r2SCAN gives orthorhombic CuInCrS$_{4}$ (Imma) a Bader partial charge averaged over Cu sites of 0.68 e, a Bader partial charge averaged over In sites of 1.42 e, a Bader partial charge averaged over Cr sites of 1.42 e and a Bader partial charge averaged over S sites of -0.88 e.
r2SCAN+rVV10 gives rhombohedral Cs$_{5}$AuBi$_{2}$ (R$\bar{3}$m) a Bader partial charge averaged over Cs sites of 0.66 e, a Bader partial charge averaged over Au sites of -0.82 e and a Bader partial charge averaged over Bi sites of -1.24 e.
r2SCAN gives Th2Hg (I4/mcm) a Bader partial charge averaged over Th sites of 0.66 e and a Bader partial charge averaged over Hg sites of -1.32 e.
r2SCAN+rVV10 predicts that trigonal C$_{8}$HF$_{7}$N$_{2}$ (P3$_{2}$) has a Bader partial charge averaged over C sites of 0.71 e, a Bader partial charge averaged over H sites of 0.54 e, a Bader partial charge averaged over N sites of -0.78 e and a Bader partial charge averaged over F sites of -0.66 e.
r2SCAN gives tetragonal LaCoRhSi$_{2}$ (I$\bar{4}$m2) a Bader partial charge averaged over La sites of 1.56 e, a Bader partial charge averaged over Co sites of -0.30 e, a Bader partial charge averaged over Rh sites of -1.24 e and a Bader partial charge averaged over Si sites of -0.01 e.
r2SCAN+U gives rhombohedral Ba$_{4}$LaMn$_{3}$O$_{12}$ (R$\bar{3}$m) a Bader partial charge averaged over Ba sites of 1.61 e, a Bader partial charge averaged over La sites of 2.11 e, a Bader partial charge averaged over Mn sites of 1.97 e and a Bader partial charge averaged over O sites of -1.21 e.
r2SCAN predicts that orthorhombic Mg$_{6}$NiAg$_{5}$ (Immm) has a Bader partial charge averaged over Mg sites of 1.55 e, a Bader partial charge averaged over Ni sites of -1.82 e and a Bader partial charge averaged over Ag sites of -1.50 e.
r2SCAN+rVV10 predicts that triclinic C$_{12}$H$_{19}$CuN$_{5}$O$_{2}$S (P$\bar{1}$) has a Bader partial charge averaged over Cu sites of 1.03 e, a Bader partial charge averaged over C sites of 0.31 e, a Bader partial charge averaged over O sites of -0.69 e, a Bader partial charge averaged over N sites of -1.02 e, a Bader partial charge averaged over H sites of 0.09 e and a Bader partial charge averaged over S sites of 0.12 e.
r2SCAN predicts that tetragonal NbFe$_{2}$B$_{2}$ (I4/mmm) has a Bader partial charge averaged over Nb sites of 1.48 e, a Bader partial charge averaged over Fe sites of 0.18 e and a Bader partial charge averaged over B sites of -0.92 e.
r2SCAN+rVV10 predicts that triclinic C$_{20}$H$_{15}$FN$_{2}$O$_{2}$ (P$\bar{1}$) has a Bader partial charge averaged over C sites of 0.18 e, a Bader partial charge averaged over H sites of 0.06 e, a Bader partial charge averaged over O sites of -1.15 e, a Bader partial charge averaged over N sites of -0.79 e and a Bader partial charge averaged over F sites of -0.69 e.
r2SCAN+U predicts that rhombohedral ZnNiAl$_{4}$O$_{8}$ (R3m) has a Bader partial charge averaged over Zn sites of 1.33 e, a Bader partial charge averaged over Ni sites of 1.33 e, a Bader partial charge averaged over Al sites of 2.58 e and a Bader partial charge averaged over O sites of -1.63 e.
r2SCAN gives tetragonal YPd$_{14}$Au (P4/mmm) a Bader partial charge averaged over Y sites of 1.72 e, a Bader partial charge averaged over Pd sites of -0.11 e and a Bader partial charge averaged over Au sites of -0.18 e.
r2SCAN predicts that monoclinic SnAs$_{2}$O$_{7}$ (P2$_{1}$/c) has a Bader partial charge averaged over Sn sites of 2.72 e, a Bader partial charge averaged over As sites of 2.89 e and a Bader partial charge averaged over O sites of -1.22 e.
r2SCAN predicts that Hf4RhZn (P4/mmm) has a Bader partial charge averaged over Hf sites of 0.69 e, a Bader partial charge averaged over Rh sites of -1.68 e and a Bader partial charge averaged over Zn sites of -1.09 e.
r2SCAN gives orthorhombic Mn$_{5}$Ga$_{3}$Ge$_{2}$ (Cmcm) a Bader partial charge averaged over Mn sites of 0.35 e, a Bader partial charge averaged over Ga sites of -0.16 e and a Bader partial charge averaged over Ge sites of -0.63 e.
r2SCAN predicts that monoclinic Ti$_{2}$Ta$_{4}$Al$_{3}$C$_{3}$ (C2/c) has a Bader partial charge averaged over Ti sites of 1.43 e, a Bader partial charge averaged over Ta sites of 1.06 e, a Bader partial charge averaged over Al sites of -0.37 e and a Bader partial charge averaged over C sites of -2.00 e.
r2SCAN predicts that tetragonal MgHfPd$_{2}$Bi$_{2}$ (I$\bar{4}$2d) has a Bader partial charge averaged over Mg sites of 1.60 e, a Bader partial charge averaged over Hf sites of 1.70 e, a Bader partial charge averaged over Pd sites of -1.26 e and a Bader partial charge averaged over Bi sites of -0.40 e.
r2SCAN predicts that orthorhombic TiAgAu$_{4}$ (Pmmm) has a Bader partial charge averaged over Ti sites of 1.51 e, a Bader partial charge averaged over Ag sites of 0.24 e and a Bader partial charge averaged over Au sites of -0.44 e.
r2SCAN gives FeCoRh (I4mm) a Bader partial charge averaged over Fe sites of 0.48 e, a Bader partial charge averaged over Co sites of 0.08 e and a Bader partial charge averaged over Rh sites of -0.56 e.
r2SCAN gives tetragonal CaY$_{2}$Al$_{2}$ (P4/mbm) a Bader partial charge averaged over Ca sites of 1.13 e, a Bader partial charge averaged over Y sites of 1.31 e and a Bader partial charge averaged over Al sites of -1.88 e.
r2SCAN predicts that orthorhombic La$_{2}$RhGe$_{3}$ (Pmm2) has a Bader partial charge averaged over La sites of 1.55 e, a Bader partial charge averaged over Rh sites of -1.06 e and a Bader partial charge averaged over Ge sites of -0.68 e.
r2SCAN predicts that orthorhombic Pd$_{3}$Au$_{2}$In$_{8}$ (Cmmm) has a Bader partial charge averaged over Pd sites of -0.73 e, a Bader partial charge averaged over Au sites of -1.07 e and a Bader partial charge averaged over In sites of 0.54 e.
r2SCAN predicts that monoclinic SrAg(CO$_{3}$)$_{2}$ (C2/c) has a Bader partial charge averaged over Ag sites of 1.02 e, a Bader partial charge averaged over Sr sites of 1.70 e, a Bader partial charge averaged over C sites of 2.38 e and a Bader partial charge averaged over O sites of -1.25 e.
r2SCAN predicts that tetragonal PbAu$_{2}$S$_{4}$ (I4$_{1}$/a) has a Bader partial charge averaged over Pb sites of 1.14 e, a Bader partial charge averaged over Au sites of 0.43 e and a Bader partial charge averaged over S sites of -0.50 e.
r2SCAN gives monoclinic La$_{3}$Rh$_{4}$Ga$_{4}$ (C2/m) a Bader partial charge averaged over La sites of 1.52 e, a Bader partial charge averaged over Rh sites of -1.17 e and a Bader partial charge averaged over Ga sites of 0.03 e.
r2SCAN predicts that hexagonal Zr$_{5}$RhSb$_{3}$ (P6$_{3}$/mcm) has a Bader partial charge averaged over Zr sites of 1.25 e, a Bader partial charge averaged over Rh sites of -1.54 e and a Bader partial charge averaged over Sb sites of -1.56 e.
r2SCAN gives tetragonal Nb$_{2}$NiPd$_{9}$ (P4/mmm) a Bader partial charge averaged over Nb sites of 1.53 e, a Bader partial charge averaged over Ni sites of 0.33 e and a Bader partial charge averaged over Pd sites of -0.38 e.
r2SCAN predicts that orthorhombic BaIr$_{4}$Ge$_{6}$ (Fmm2) has a Bader partial charge averaged over Ba sites of 1.24 e, a Bader partial charge averaged over Ir sites of -0.84 e and a Bader partial charge averaged over Ge sites of 0.36 e.
r2SCAN+rVV10 gives tetragonal Y$_{3}$Te$_{4}$ (I4/mmm) a Bader partial charge averaged over Y sites of 1.78 e and a Bader partial charge averaged over Te sites of -1.33 e.
r2SCAN gives tetragonal Sc$_{11}$Ge$_{10}$ (I4/mmm) a Bader partial charge averaged over Sc sites of 1.50 e and a Bader partial charge averaged over Ge sites of -1.65 e.
r2SCAN predicts that monoclinic Ba$_{4}$Ir$_{3}$O$_{10}$ (P2$_{1}$/c) has a Bader partial charge averaged over Ba sites of 1.61 e, a Bader partial charge averaged over Ir sites of 1.63 e and a Bader partial charge averaged over O sites of -1.13 e.
r2SCAN gives PrPd2Al (Pnma) a Bader partial charge averaged over Pr sites of 1.53 e, a Bader partial charge averaged over Pd sites of -1.46 e and a Bader partial charge averaged over Al sites of 1.38 e.